Crystal & Symmetry & Method & Result \\
\hline
Ca2AuPd & P4/mmm & PBEsol & conventional cell volume 87.40 Å³; number of formula units Z 1 \\
Mn4FeIr3 & I4/mmm & PBEsol & unit-cell volume (Z = 2) 204.9 Å³; volume per atom 12.81 Å³ \\
C & Fd-3m & r²SCAN & volume of the conventional unit cell 45.13 Å³; number of atoms in the cell 8 \\
NaBF4 & Cc & PBE & unit cell volume (Z = 4) 535.7 Å³ \\
Sr2Sn3Bi3 & P-62m & r2SCAN+rVV10 & volume of the conventional unit cell 260.0 Å³; number of formula units Z 1; volume per atom 32.50 Å³ \\
Mg4SSeTe2 & P-42m & PET-OMat-S (machine-learned potential) & cell volume V (8 atoms) 235.4 Å³ \\
fluorite-type CoSi2 & - & optB86b-vdW & unit cell volume 152.8 Å³; number of formula units Z 4 \\
Cu6ZnGa & P-6m2 & PBEsol & unit cell volume 94.93 Å³; number of formula units Z 1; volume per atom 11.87 Å³ \\
CdP4 & P21/c & LDA & unit-cell volume (Z = 2) 197.3 Å³; volume per atom 19.73 Å³ \\
Ga5Al2As4P3 & R3m & PET-OMAD-S (machine-learned potential) & unit cell volume (hexagonal axes) 908.6 Å³; number of atoms in the cell 42 \\
HfZrGe2O8 & I-4 & MACE-MPA-0+D3(BJ) (machine-learned potential) & cell volume 253.1 Å³; number of formula units Z 2 \\
WTc3 & P63/mmc & r²SCAN & volume of the conventional unit cell 117.4 Å³; number of atoms in the cell 8 \\
AgZr3 & P-6m2 & HSE06 & unit-cell volume (4 atoms) 88.13 Å³ \\
La3Ru2Zn4 & C2/m & HSE06 & unit cell volume 402.0 Å³; number of atoms in the cell 18 \\
Mn(PO4)F & P-1 & r2SCAN+U & cell volume 156.1 Å³; number of formula units Z 2 \\
GaB2 & P6/mmm & r2SCAN-L & conventional cell volume (Z = 1) 28.37 Å³ \\